Simulation summary

formula; symmetry; theory; remark; formation energy [eV per atom]; observed
Cd₆Se₃TeS₂; P31m; DFT-HSE06; -; -0.74; -
PbF2; Fm-3m; SCAN; -; -2.48; formation enthalpy = -676.13 kJ/mol (beta)
Tl2NaIrF6; Fm-3m; WC; doubtful: it includes the strain energy of another functional's geometry; -1.82; -
W5MoAl2; P-4m2; WC; doubtful: it includes the strain energy of another functional's geometry; -0.11; -
FeCo₃Al₂; P4/mmm; DFT-r2SCAN; -; -0.42; -
MoO; P42/mmc; r2SCAN+U; -; -1.36; -
Ba₃ZnIn; Cmcm; DFT-r2SCAN; -; -0.32; -
Ta8N; P42/mnm; DFT-HSE06; -; -0.36; -
CuOsO₃; R3̄c; r2SCAN+U; -; -0.96; -
Sr₃Si₂B₆O₁₆; P1̄; DFT-r2SCAN; -; -2.97; -
Na2LiScBr6; R3; r2SCAN+rVV10; -; -1.83; -
Mg₁₄TiZn; P6̄m2; DFT-r2SCAN; -; 0.04; -
TlAg₇Bi₈F₃₂; P4/mmm; r2SCAN0; -; -2.17; -
HfNb₂Mo; Immm; DFT-r2SCAN; -; -0.06; -
U₂Hf; P6/mmm; MS1; -; 0.10; -
Zr6MnNi; I4/mmm; MACE-MPA-0 (machine-learned potential); -; -0.11; -